compound  symmetry  functional  cell volume [Å³]  number of formula units Z  volume per atom [Å³]
Al1 Ga1 In2 N2 Sb2  Pm  GGA-PBEsol  173.4  1  21.67